DFT results

rhombohedral Sb in R-3m, -1% biaxial strain in the (10-10) plane | GGA-PBEsol | length of lattice vector c 10.96 Å | theoretical density 6.862 g/cm³ | mean nearest-neighbour distance 2.916 Å | shortest Sb–X distance (X in the first shell) 2.916 Å | longest center-to-vertex distance in the Sb coordination polyhedron 3.280 Å | lattice strain Δd/d0 of the (10-10) planes 0.853 %; vs measured: unstrained Sb (A7, R-3m): a = 4.307, c = 11.273 Å (299 K); unstrained Sb (α, R-3m): density 6.68 g/cm³